orthorhombic As1 Cd1 Ge1 P1 (I2₁2₁2₁, orthorhombic) by LDA => volume of the unit cell 369.4 Å³, number of atoms in the cell 16
rhombohedral In3 V1 Zr2 (R3̄m, rhombohedral) by PET-OMat-S (machine-learned potential) => volume of the unit cell (hexagonal axes, 18 atoms) 382.5 Å³
LaTiO3 (R-3c) by GGA-PBEsol => volume of the unit cell (hexagonal axes) 359.7 Å³, number of atoms in the cell 30
orthorhombic As2 Cs1 Li4 Rb1 (Pmm2, orthorhombic) by HSE => volume of the unit cell 208.3 Å³, number of formula units Z 1
rhombohedral GaS (gallium monosulfide) (R3̄m, rhombohedral) by rev-vdW-DF2 => volume of the unit cell (hexagonal axes) 262.1 Å³, number of formula units Z 6
orthorhombic TiB (titanium monoboride) (Cmcm, orthorhombic) by GGA-PBEsol => volume of the unit cell 83.07 Å³, number of formula units Z 4
orthorhombic Au1 Ca1 Ga1 In1 (Cmc2₁, orthorhombic) by PET-OMat-S (machine-learned potential) => volume of the unit cell (Z = 4) 359.0 Å³
rhombohedral Br1 I1 Rb2 (R3̄m, rhombohedral) by r²SCAN => volume of the unit cell (hexagonal axes, 12 atoms) 551.2 Å³
Ni4HfZrSi4 (Cmmm) by MACE-MPA-0 (machine-learned potential) => volume of the unit cell 274.0 Å³, number of formula units Z 2
HfWSe4 (P2/m) by rVV10 => volume of the unit cell 139.1 Å³, number of atoms in the cell 6
monoclinic Bi3 Br2 I1 Sr6 (C2/m, monoclinic) by MACE-MPA-0 (machine-learned potential) => volume of the unit cell 965.1 Å³, number of formula units Z 2, volume per atom 40.21 Å³
trigonal Br2 La2 Te1 (P3̄m1, trigonal) by r2SCAN+rVV10 => volume of the unit cell 170.9 Å³, number of formula units Z 1
orthorhombic Ag3 As2 Au1 Ba4 P2 (Imm2, orthorhombic) by r²SCAN => volume of the unit cell (24 atoms) 646.5 Å³
rhombohedral elemental antimony by PBE+D3 => volume of the unit cell (hexagonal axes, 6 atoms) 188.5 Å³, volume per atom 31.41 Å³
orthorhombic Al3 Cu1 Ni1 Pt1 (Pmm2, orthorhombic) by PET-OMat-S (machine-learned potential) => volume of the unit cell (Z = 1) 97.69 Å³
trigonal Al3 As2 Ga1 Sb2 (P3m1, trigonal) by PET-OMAD-S (machine-learned potential) => volume of the unit cell (8 atoms) 207.2 Å³